First-principles data

- Cr$_3$B$_2$ (P4/mbm): DFT (r2SCAN) shear modulus 217 GPa, elastic modulus 504 GPa
- BaSnF6 (Fm-3m): DFT (r2SCAN) frequency of the strongest IR mode 546 cm-1, intensity of the strongest infrared line 1322 km/mol, ΣI_IR 1802 km/mol, frequency of the highest polar LO mode 607 cm-1
- BiGaF6 (R-3): PET-MAD-S 1.6 (machine-learned potential) shear modulus (VRH average) 18.67 GPa, Young's modulus E in the Hill approximation 43.60 GPa, elastic stiffness coefficient c$_{11}$ 39.99 GPa, elastic stiffness coefficient c$_{12}$ -2.48 GPa, elastic stiffness coefficient c$_{13}$ 21.25 GPa, elastic stiffness coefficient c$_{33}$ 66.56 GPa
- YNiC$_2$ (Amm2): DFT (r2SCAN) superconducting gap parameter Δ 0.32 meV, relative variation of the superconducting energy gap Δ 40 %, London magnetic penetration depth 76 nm, coherence length ξ 180 nm, electronic specific heat coefficient γ including electron-phonon enhancement 3.8 mJ/(K² mol of formula units), N_↑(E$_F$) + N_↓(E$_F$) 0.26 per eV per atom
- Ni$_7$As$_2$Te (I4/mmm): DFT (r2SCAN) wavelength at the reflectance minimum 470 nm, reflectance at the dip minimum 39 %
- MgGeTeO$_6$ (P$\bar{3}$1c), Co at the Mg position: DD-RSH-CAM (2+/+) charge transition level above the VBM 0.40 eV, (2+/+) charge transition level below the CBM 6.18 eV, (+/0) charge transition level above the VBM 2.00 eV, (+/0) charge transition level below the CBM 4.59 eV
- K$_2$Ni(CO$_3$)$_2$·4H$_2$O (P2$_1$/c): r²SCAN+U+rVV10 elastic stiffness C46 -1.1 GPa
- SnGe$_4$C (P3m1): DFT (r2SCAN) ρ 5.520 g/cm^3, average nearest-neighbor distance ⟨d$_{NN}$⟩ 2.269 Å, a-axis length 3.884 Å, cell length c 9.698 Å, average C-site bond length (4 nearest neighbors) 2.225 Å
- Li$_2$WF$_6$ (P312): MACE-MPA-0 (machine-learned potential) (remark: doubtful: it relaxed to a cell whose proportions differ from the given one's by over 8%; without LO-TO splitting) ω$_{max}$(Γ) 568 cm-1
- ordered TiGa$_{0.2}$Al$_{0.8}$ (P4/mmm): r²SCAN+rVV10 density of states N(E) averaged over approximately E$_F$ ± 0.2 eV 0.765 states/eV per atom
- Sc$_4$Ag$_2$ZnAl (R$\bar{3}$m): DFT (r2SCAN) shortest Sc–Zn distance 2.88 Å, shortest Sc–Ag distance 2.90 Å, shortest Sc–Al distance 2.96 Å
- SiO$_2$(100) [P4$_1$2$_1$2] on orthorhombic La$_3$TaO$_7$(110): r²SCAN+rVV10 minimum atom–atom distance between film and substrate 1.60 Å
- BaMg11 (I41/amd): DFT (r2SCAN) worst-axis resistivity scaling figure of merit ρ$_0$ × λ 39.3 ×10⁻¹⁶ Ω m²
- ZrIrPtNi (Pmmm): PBEsol+DMFT highest long-lived on-site d-electron moment in the paramagnetic (PM) phase 0.220 μB, max. d-shell μ$_{inst}$ 1.049 μB, quasiparticle mass enhancement 1/Z 1.406
- Ca$_3$ZrTi$_2$Si$_3$O$_{15}$(100) slab (C2/c): DFT (r2SCAN) surface energy σ 0.80 J m⁻²
- Ba$_3$Sr$_2$Al$_5$Sn (P$\bar{6}$m2): DFT (r2SCAN) ω$_p$ 2.37 eV, Fermi velocity v$_F$ (rms) 4.02 ×10⁵ m/s, figure of merit ρ$_{0λ}$ 38.3 ×10⁻¹⁶ Ω m², smallest principal plasma frequency 2.09 eV, largest principal plasma frequency 2.85 eV, product of bulk resistivity and mean free path (ρ$_{0λ}$) along the optimal axis 26.9 ×10⁻¹⁶ Ω m²
- BaMg$_2$Pb$_2$ (P4/nmm): HSE06 with spin–orbit coupling intrinsic carrier conc. (T = 300 K) 7e+20 cm⁻³, intrinsic carrier conc. (T = 600 K) 7.2e+20 cm⁻³, intrinsic carrier conc. (T = 900 K) 7.6e+20 cm⁻³
- Pd2Au3Al2 (C2/m): DFT (r2SCAN) heat of formation -0.48 eV/atom
- AuGaCl$_5$ (C2/c): r²SCAN+rVV10 V$_{zz}$ at the Ga nucleus 8.24 ×10²¹ V/m², asymmetry parameter of the electric field gradient at Ga 0.96, absolute value of the nuclear quadrupole coupling constant of gallium 34.1 MHz, frequency of the uppermost Ga NQR line 19.5 MHz
- dhcp Pd (P6$_3$/mmc): GFN1-xTB (tight binding) lowest optical phonon frequency at Γ (imaginary shown as negative) 39.13 cm-1
- Ca$_2$SnO$_2$Se$_2$ (C2/m): DFT (r2SCAN) heat of formation -2.08 eV/atom
- Sn$_2$Sb$_2$Se$_5$ (P$\bar{3}$m1): r²SCAN+rVV10 shifted to the HSE06 gap RI at 589 nm (polarization ⊥ c) 4.62, c-axis refractive index at 589 nm 6.33
- Na$_6$PdAu$_2$ (R$\bar{3}$m): DFT (r2SCAN) ω$_p$ 3.96 eV, Fermi velocity v$_F$ (rms) 6.51 ×10⁵ m/s, figure of merit ρ$_{0λ}$ 21.9 ×10⁻¹⁶ Ω m², smallest principal plasma frequency 3.36 eV, largest principal plasma frequency 4.94 eV, product of bulk resistivity and mean free path (ρ$_{0λ}$) along the optimal axis 13.9 ×10⁻¹⁶ Ω m²
- BiPS$_4$ (Ibca), F at the S position, Wyckoff position 16f (0.1, 0.11, 0.5), at the chemical potential limit most favorable to the defect: r²SCAN+rVV10 with HSE06 band edges formation energy for E$_F$ in the middle of the band gap -0.04 eV